V2SSe3 (space group P3m1) was studied in LDA (VWN) (remark: another spin order may be lower), where its net moment m per formula unit equals 1.09 μB. Be2Fe6N (space group Fm-3m) was studied in r2SCAN meta-GGA, where its net moment m per formula unit equals 0.00 μB. Within r2SCAN meta-GGA, In3Ag2 (space group P-3m1) is found to have a net moment m per formula unit of 0.00 μB. Within DFT (PBE), PtNa2S2 (space group Cmc21) is found to have a net moment m per formula unit of 0.00 μB. Within r2SCAN+D4, Bi2CdO4 (space group C2/m) is found to have a net moment m per formula unit of 0.00 μB. Within r2SCAN meta-GGA, strontium hexafluorotitanate (SrTiF6) (space group Fm-3m) is found to have a net moment m per formula unit of 0.00 μB. Within r2SCAN+rVV10, TaNb5Te4 (space group Cmmm) is found to have a net moment m per formula unit of 0.00 μB. Within r2SCAN meta-GGA, AlFe2B2 MAB phase is found to have a net moment m per formula unit of 2.99 μB. K7Na2LiTe (space group P-6m2) was studied in r2SCAN meta-GGA, where its net moment m per formula unit equals 0.00 μB. AgCo (space group P-6m2) was studied in DFT-LDA (remark: another spin order may be lower), where its net moment m per formula unit equals 1.83 μB. IrGdC4 (space group Pbam) was studied in PBE+U (remark: another spin order may be lower), where its net moment m per formula unit equals 7.07 μB. Within r2SCAN meta-GGA, GaPdSc (space group Pnma) is found to have a net moment m per formula unit of 0.00 μB. cobalt tellurite (CoTeO3) (space group Pnma) was studied in HISS (remark: not the ground state), where its net moment m per formula unit equals 3.0 μB. Within r2SCAN meta-GGA, Na4Al3Ge3O13H (space group R3c) is found to have a net moment m per formula unit of 0.00 μB. Fe2Ni3Pd (space group P4/mmm) was studied in MS-PBEl (remark: another spin order may be lower), where its net moment m per formula unit equals 7.81 μB. Within rSCAN, MnYSi (space group P4/nmm) (remark: other calculations of this phase find no net moment) is found to have a net moment m per formula unit of 1.99 μB.